DFT results

Formula, Symmetry, System, Method, Remark, Result
Co2Pt2O7, Fd-3m, at 300 K, r2SCAN+U, -, heat-carrier mean free path (median) 40 nm; median velocity of the phonons responsible for heat conduction 3.2 km/s; κ-weighted median phonon relaxation time 9.9 ps
NbIr3(110) [Pm-3m]/LaAlO3(110) [Pm-3m], -, -, r2SCAN+rVV10, this method failed a lab check: work of separation, separation work 2.46 J/m²
Sr2Mo0.25Ru0.75O4, I4/mmm, random solid solution, r2SCAN+U, "One of its two starts of the spins gave no result, and may have been far lower, so its energies are only upper limits", average first-neighbour Mo–O interatomic distance 1.97 angstrom; average first-neighbour Ru–O interatomic distance 2.00 angstrom
CuTe, P4/nmm, -, r2SCAN+rVV10, -, Vzz at the Cu nucleus 1.14 ×10²¹ V/m²; asymmetry parameter of the electric field gradient at Cu 0.00; modulus of the copper nuclear quadrupole coupling e²Qq/h 6.07 MHz; Cu NQR frequency ν_NQR (highest line) 3.03 MHz; Vzz at the Te nucleus -14.3 ×10²¹ V/m²; asymmetry parameter of the electric field gradient at Te 0.00
SrCu4Ga4, I4/m, -, r2SCAN, -, orbital-resolved DOS at EF for Sr 4d (eV⁻¹ per Sr atom) 0.30; orbital-resolved DOS at EF for Cu 3d (eV⁻¹ per Cu atom) 0.038; orbital-resolved DOS at EF for Ga 4s (eV⁻¹ per Ga atom) 0.019; orbital-resolved DOS at EF for Ga 4p (eV⁻¹ per Ga atom) 0.18
Ti3O3N2, Cmcm, "(010) surface, terminated by 2 O over 2 Ti, from the bulk band edges", HSE06, -, surface ionisation energy 7.21 eV
AgHg3As2Cl3, C2/c, -, r2SCAN+rVV10, -, calculated band gap 1.44 eV
perovskite dysprosium cobaltite, -, -, r2SCAN+U, -, one-dimensional r.m.s. amplitude of vibration of dysprosium atoms at 0 K 0.029 angstrom; one-dimensional r.m.s. amplitude of vibration of cobalt atoms at 0 K 0.032 angstrom; one-dimensional r.m.s. amplitude of vibration of oxygen atoms at 0 K 0.051 angstrom
ordered CuGa0.5Al0.5SeS, C2, -, HSE06, -, calculated band gap 2.18 eV
Si2CSn, Fmm2, -, r2SCAN, -, lattice constant a 3.677 angstrom; length of lattice vector b 8.957 angstrom; lattice parameter c 9.069 angstrom; mass density 4.156 g/cm^3; avg. NN distance rNN 1.994 angstrom; mean interatomic distance between tin and its 2 nearest neighbouring atoms 2.222 angstrom
Cu3TaTe4 (copper tantalum telluride), P-43m, "(110) surface, terminated by a half-occupied layer of Cu2Te2 over CuTaTe2, from the bulk band edges", HSE06, -, surface electron affinity 3.12 eV
Ni4Rh2Pt3, C2/m, -, r2SCAN, -, μ0M 0.65 T; Fermi-level spin polarization -60 %
bixbyite scandium oxide, -, "nitrogen incorporated on the oxygen sublattice, in the growth limit that most favours this defect", r2SCAN with HSE06 band edges, further charges may be stable, defect formation energy at the valence band maximum (q = +3) -1.88 eV; defect formation energy at the valence band maximum (q = +2) -0.88 eV; defect formation energy at the valence band maximum (q = +1) 0.80 eV; defect formation energy at the valence band maximum (q = 0) 2.39 eV; defect formation energy at the valence band maximum (q = -1) 4.54 eV
pyrite-type rhodium diselenide, -, -, HSE06+D3, -, μ_spin(Rh) 0.57 μB
Rh4Pt2Sn2B, I4/mmm, -, r2SCAN, -, real permittivity ε′ at 633 nm -2.8; ε2 at 633 nm 33
TeS7, P21/c, "light: 450, lifetime: 1, gap: HSE06, bands: semilocal, shift: -0.15", AMSET (on r2SCAN's bands), with an input set by hand, μe in the photovoltaic cell 15.9 cm²/Vs; μp in the cell 4.5 cm²/Vs
CaZnAl, Pnma, -, r2SCAN, -, modulus of the zinc nuclear quadrupole coupling e²Qq/h 7.80 MHz; Zn NQR frequency ν_NQR (highest line) 2.23 MHz; Vzz at the Al nucleus 1.69 ×10²¹ V/m²; asymmetry parameter of the electric field gradient at Al 0.52; modulus of the aluminum nuclear quadrupole coupling e²Qq/h 5.99 MHz; Al NQR frequency ν_NQR (highest line) 1.72 MHz
Ca3LaAu4, Im-3m, -, r2SCAN, -, reflectance dip wavelength 480 nm; reflectance at the local minimum of the reflection spectrum 24 %
InP (indium phosphide), -, nitrogen–vacancy defect pair (N_P–V_In), HSE06, N_P–v_In(+3) can rearrange into a lower defect; the host may rearrange around N_P–v_In(+3); N_P–v_In can rearrange into a lower defect; shallow levels aren't counted, upper limit of the stable charge-state range 3 e
Sc2Pt2In, Immm, -, r2SCAN, -, elastic constant C44 18.5 GPa; elastic constant C55 36.2 GPa; elastic constant C66 36.6 GPa
La15FeGe9, P63mc, -, r2SCAN, -, Fe magnetic moment 0.06 μB
ScZrAg4, P4/mmm, -, PBEsol, -, DOS within ~0.4 eV of EF 0.481 states/eV per atom; highest phonon frequency at q = 0 for the cell used in the calculation 234.2 1/cm
BaCa2Bi2, P-3m1, free holes, HSE06+SOC, -, maximum PF/τ at 300 K with a Seebeck coefficient of at least 100 μV/K in magnitude 4.5 ×10¹⁰ W/(m K² s)
La2Mg3SiP6, Pnma, -, r2SCAN, -, "hole effective mass along the c axis 0.75 mₑ; b-axis hole mass mh,b 1.1 mₑ; a-axis hole mass mh,a 3.5 mₑ"